DFT results

At the r²SCAN level, the (1-11) surface of Cu2Te2Se (P-1) shows an E$_{surf}$ of 0.18 J m-2.

At the r²SCAN level, CaIr$_3$Ge$_2$ (#191) shows a resistivity–mean free path product along the worst axis of 31.7 ×10⁻¹⁶ Ω m².

According to G0W0 from r²SCAN, Hf$_2$Ge$_3$ (#59) (start: r²SCAN) has an excited-electron lifetime at 2 eV from one-shot GW of 12.9 fs, a single-shot GW inelastic MFP of excited electrons at 2 eV of 6.0 nm, a hot-hole lifetime at 2 eV (G0W0) of 12.5 fs, a hole IMFP at 2 eV (G0W0) of 5.4 nm and a single-shot GW inelastic MFP of excited electrons at 5 eV of 1.0 nm.

According to r²SCAN, La$_3$CuGeS$_7$ (#173) has a main component V$_{zz}$ of the EFG tensor at La of -8.70 ×10²¹ V/m², an electric field gradient asymmetry η at the lanthanum nucleus of 0.98, an unsigned quadrupole coupling constant (QCC) of La of 43.4 MHz, a highest zero-field quadrupole resonance frequency of the La nuclei of 8.33 MHz, a main component V$_{zz}$ of the EFG tensor at Cu of 7.85 ×10²¹ V/m² and an electric field gradient asymmetry η at the copper nucleus of 0.00.

At the TM level, ScAuZnAl (#216) shows an average volume per atom of 16.6 Å³/atom.

At the r²SCAN level, LaRhAsF (P4/nmm) shows a resistivity–mean free path product along the worst axis of 154 ×10⁻¹⁶ Ω m².

According to r²SCAN, Hf$_3$O (#167) has an average volume per atom of 17.1 Å³/atom.

At the r²SCAN level, the (130) surface plane of Mn$_3$GaN (manganese gallium nitride) (#63) shows an E$_{surf}$ of 1.06 J m-2.

According to r²SCAN, Mg$_5$Pt$_3$ (#65) has an average volume per atom of 16.4 Å³/atom.

According to r²SCAN+rVV10, the (111) surface plane of AgCdInSe$_3$ (#9) has an E$_{surf}$ of 0.51 J m-2.

According to r²SCAN, V$_2$Pd$_8$As (#71) has a magnetization M of 0.00 μB per atom.

According to HSE06, C$_{16}$H$_{16}$N$_4$O (#2) has a calculated E$_g$^dir of 3.17 eV and a calculated band-gap energy (incl. SOC) of 3.06 eV.

According to r²SCAN, Ti$_8$PdCu$_3$ (#123) has a resistivity–mean free path product along the worst axis of 52.4 ×10⁻¹⁶ Ω m².

According to r²SCAN, LiErSeS (R3m) has a m*$_{DOS}$ (electrons) of 1.2 m_e, a conduction-band effective DOS at 300 K of 3.3e+19 cm⁻³, a splitting between the lowest and second-lowest conduction bands of 2.85 eV, a hole effective mass of 0.99 m_e, a DOS effective mass m*$_{DOS}$ (holes) of 2.7 m_e and an effective density of states in the valence band at 300 K of 1.1e+20 cm⁻³.

At the r²SCAN level, Rh$_6$GaAl$_5$ (#65) shows a ΔH$_f$ of -1.09 eV atom⁻¹.

At the r²SCAN level, SrCu(TeO3)2 (C2/c) shows a mean Sr on-site force constant of 84 N/m, a mean Cu on-site force constant of 228 N/m, a mean Te on-site force constant of 516 N/m and a mean O on-site force constant of 207 N/m.